Computed values

crystal	space group	case	method	remark	result
Ga3Pt2	P-3m1, #164	-	r²SCAN	-	rms displacement along one axis at 0 K (Pt) 0.033 Å; rms displacement along one axis at 0 K (Ga) 0.043 Å
amorphous As29Si12Se36S23	-	-	r2SCAN with HSE06's shift	a learned potential made the glass	refractive index at 1550 nm 2.413
SnNa2Br5	Cmcm, #63	-	r2SCAN+rVV10	-	reflectance (450 nm) 10 %; reflectance (550 nm) 10 %; reflectance (633 nm) 11 %; reflectance (650 nm) 11 %
CmMnAsO	P4/nmm, #129	-	r²SCAN	-	largest spin moment within a sphere 6.35 μB
Ni6Fe2Cr	Fmmm, #69	-	r2SCAN + SOC	-	spin magnetisation 0.69 T
Am2OCl8	Immm, #71	-	r2SCAN+rVV10	-	energy of formation -1.56 eV/atom
Ba2SrTe3	P-3m1	-	r2SCAN+rVV10	-	energy above hull 6 meV/atom; cohesive energy 4.40 eV/atom; density 5.02 g/cm³; formation energy with spin-orbit coupling -2.076 eV/atom
InSb0.375P0.625/AlSb grown on In0.0625Al0.9375Sb(001)	-	-	HSE06 + SOC	-	electron barrier from the first layer into the second 1.019 eV; hole barrier from the first layer into the second 0.036 eV; calculated first layer's gap 0.450 eV; calculated second layer's gap 1.504 eV
C36H38N4O2	C2	-	r2SCAN+rVV10	-	electrons per atom (filled shells, C 2p) 2.8; band centre from the valence band top (filled shells, C 2p) -5.38 eV; electrons per atom (filled shells, H 1s) 0.7; band centre from the valence band top (filled shells, H 1s) -5.91 eV; electrons per atom (filled shells, O 2p) 4.4; band centre from the valence band top (filled shells, O 2p) -5.32 eV
GaAuSr2N	P21/m, #11	-	r²SCAN	-	nearest neighbours (Ga–N) 1.87 Å; nearest neighbours (Sr–N) 2.55 Å; nearest neighbours (Au–Ga) 2.58 Å
Au2SbAsTe2	Cc, #9	-	r2SCAN+rVV10	-	energy of formation -0.08 eV/atom
InGaZnO4	P2/m	Li on Zn's site next to Sn on Ga's site, an ordered alloy	HSE06	-	binding energy (positive if they attract) (Li_Zn(+1) + Sn_Ga(+1) → Li_Zn–Sn_Ga(+2)) -0.09 eV; binding energy (positive if they attract) (Li_Zn(0) + Sn_Ga(+1) → Li_Zn–Sn_Ga(+1)) 0.08 eV; binding energy (positive if they attract) (Li_Zn(-1) + Sn_Ga(+1) → Li_Zn–Sn_Ga(0)) 0.49 eV
Nb12IrAu3	Pmmm	-	r²SCAN	-	mean Bader basin volume (Nb) 15.8 Å³; mean Bader basin volume (Ir) 23.6 Å³; mean Bader basin volume (Au) 22.8 Å³
Os2FeBa4O12	R-3m, #166	-	r²SCAN	-	volume 13.6 Å³/atom
PdCuOSe	P4/nmm, #129	-	r²SCAN	-	mean Bader basin volume (Cu) 12.7 Å³; mean Bader basin volume (Pd) 16.2 Å³; mean Bader basin volume (O) 15.1 Å³; mean Bader basin volume (Se) 17.5 Å³
CuLi2IBr2	Cmc21, #36	-	r2SCAN + SOC	-	valence spin splitting 0.00 meV; conduction spin splitting 0.00 meV
gamma-gallium selenide	R3m, #160	vanadium on the selenium site (site 2 of 2), 1 out of 14	HLE16	-	calculated gap between filled and empty levels 0.809 eV
Ge2NbO6	P-1, #2	-	r²SCAN	-	net moment 0.00 μB/atom
Ba2Bi2O5	P4/mmm	electrons	r2SCAN + SOC	The undoped crystal's own electrons and holes change the coefficient by 10 μV/K or more up to 10²⁰ per cm³ at 300 K, up to 10²⁰ at 600 K and up to 10²¹ at 900 K, and the second set's often at heavier doping and lower temperature too. Those values hang on the overlap, and on giving electrons and holes the same relaxation time. r2SCAN can close a real gap. HSE06 gives these bands no gap	Seebeck coefficient at 300 K (doping 1e+18 per cm³) -14 μV/K; Seebeck coefficient at 300 K (doping 1e+19 per cm³) -14 μV/K; Seebeck coefficient at 300 K (doping 1e+20 per cm³) -15 μV/K; Seebeck coefficient at 300 K (doping 1e+21 per cm³) -18 μV/K
C4H5LiO2	C2/c, #15	(20-1) face, terminated by H (out of H3CO) over HC, H, C, H2CO (out of H3CO) and LiC, from the bulk band edges	HSE06	-	surface electron affinity 1.89 eV
Hg2AgBSe4	I-4, #82	-	PBEsol	-	bulk modulus 63 GPa
Au2Ga2SSe3	C2	-	r²SCAN	-	static permittivity 11.4
C6H9N3S3	P63/m, #176	-	r2SCAN+rVV10	-	elastic constant (C11) 41.0 GPa; elastic constant (C12) 8.6 GPa; elastic constant (C13) 2.4 GPa; elastic constant (C33) 22.8 GPa; elastic constant (C44) 0.2 GPa
Zn5IrY6	Cmmm, #65	-	r²SCAN	-	states at the Fermi level 0.61 per eV per atom